With r2SCAN shifted to the HSE06 gap, we obtain for cubic V<sub>4</sub>SiSe<sub>4</sub>S<sub>4</sub> (F-43m, #216) a n<sub>∞</sub> of 3.16, an electronic contribution to the dielectric constant of 10.0, a n(589 nm) of 2.70, a direct-transition absorption onset at α = 1 × 10⁴ cm⁻¹ of 1.53 eV, a calculated absorption edge offset above E<sub>g</sub> of 0.11 eV and a direct-transition absorption onset at α = 10 × 10⁴ cm⁻¹ of 1.69 eV.
Calculations on Rh(110)/1L-MoTe<sub>2</sub> with r2SCAN+rVV10 yield an ideal work of separation (unrelaxed) of 1.75 J/m2, an interface distance d of 2.28 angstrom and a work function Φ of the contact of 4.54 eV.